Simulation summary

r²SCAN+rVV10 predicts that MoSi2N4 monolayer on a Ni(100) electrode has an ideal work of separation (unrelaxed) of 0.847 J/m², an equilibrium interlayer distance d_eq of 2.12 Å, a contact work function of 5.067 eV and a ΔE_vac on adding the sheet of -1.593 eV. optB88-vdW predicts that rhombohedral Rb3WO3F3 (No. 146) has a ΔH_f of -2.88 eV atom⁻¹. r²SCAN+rVV10 gives monoclinic Bi2AsS2(100) surface (No. 12) (terminated by Bi over S and As) an out-of-plane displacement of outer bismuth atoms (positive away from the slab centre) of -0.23 Å. r²SCAN gives tetragonal Mg14InGa (No. 123) a PDOS(E_F) of indium 5s orbitals per eV per atom of In of 0.066, a PDOS(E_F) of indium 5p orbitals per eV per atom of In of 0.53, a PDOS(E_F) of gallium 4s orbitals per eV per atom of Ga of 0.052 and a PDOS(E_F) of gallium 4p orbitals per eV per atom of Ga of 0.59. r²SCAN predicts that SmCoSi2 (Cmcm) has a Fermi-level density of states of 0.46 per eV per atom. HSE06 predicts that tetragonal LaCeSbO2 (No. 107) has a largest absolute integrated magnetization in any Ce atomic sphere of 0.84 μ_B. r²SCAN+rVV10 predicts that PbBrF(001) with a hexagonal Co(10-10) overlayer, fit 2 (remark: this method failed a lab check: work of separation) has an ideal work of separation of 0.802 J/m². r²SCAN gives the 119Sn Mössbauer spectrum of orthorhombic Fe2CoSnC (No. 65) an isomeric shift of Sn referred to CaSnO3 or SnO2 of 1.45 mm/s, a Sn quadrupole splitting of -0.44 mm/s, a principal component of the electric field gradient at the tin site of 5.13 ×10²¹ V/m² and a tin electric field gradient (EFG) asymmetry parameter of 0.45.